Computed values

Crystal & Symmetry & Theory & Result \\
\hline
rhombohedral magnesium selenide & R3m, #160 & SevenNet-0 (machine-learned potential) & conventional cell volume (hexagonal axes) 648.0 Å³; number of atoms in the cell 24 \\
PrVOSe2 & C2/m & PET-OMat-S (machine-learned potential) & conventional cell volume (Z = 4) 387.9 Å³ \\
orthorhombic CaZn$_2$ & Imma, #74 & r²SCAN & cell volume V (Z = 4) 247.3 Å³ \\
cubic cesium lead chloride & Pm$\bar{3}$m, #221 & MACE-MPA-0 (machine-learned potential) & volume of the unit cell 190.3 Å³; number of formula units Z 1; volume per atom 38.06 Å³ \\
Zr3HfO8 & Pmm2 & PET-MAD-S 1.6 (machine-learned potential) & conventional cell volume (12 atoms) 135.0 Å³ \\
monoclinic Pt$_2$SnGeSe$_2$ & P2$_1$, #4 & PET-OMat-S (machine-learned potential) & cell volume V 243.0 Å³; number of formula units Z 2 \\
rhombohedral Ga$_4$Al$_3$NAs$_6$ & R3m, #160 & GGA-PBEsol & unit cell volume (hexagonal axes, Z = 3) 877.8 Å³; volume per atom 20.90 Å³ \\
tetragonal Fr$_2$NaGaCl$_5$F & I4mm, #107 & GGA-PBEsol & volume of the unit cell (20 atoms) 522.9 Å³; volume per atom 26.14 Å³ \\